Computed values

vdW-DF-cx run on PbMgO₂ [P4/nmm] finished: conventional cell volume = 144.5 Å³, number of atoms in the cell = 8
MS2 run on CrCs₂O₄ [Pnma] finished: conventional cell volume = 599.2 Å³, number of atoms in the cell = 28
LAK run on SnHfGeSiO₈ [Imm2] finished: conventional cell volume (24 atoms) = 254.3 Å³, volume per atom = 10.60 Å³
r2SCAN meta-GGA run on Rh₆NdGe₄ [P6̄m2] finished: conventional cell volume = 171.7 Å³, number of atoms in the cell = 11, volume per atom = 15.61 Å³
r2SCAN meta-GGA run on Nb3C2S2 [P-3m1] finished: conventional cell volume = 103.5 Å³, number of formula units Z = 1
SevenNet-l3i5 (machine-learned potential) run on ZnCdSn₂O₄ [P4/mmm] finished: conventional cell volume = 114.9 Å³, number of formula units Z = 1, volume per atom = 14.36 Å³
r2SCAN meta-GGA run on cubic perovskite SrNbO3 [Pm-3m] finished: conventional cell volume (Z = 1) = 65.86 Å³, volume per atom = 13.17 Å³
PET-MAD-S 1.6+D3(BJ) (machine-learned potential) run on Hg₇ZnSSe₇ [P3m1] finished: conventional cell volume (16 atoms) = 446.7 Å³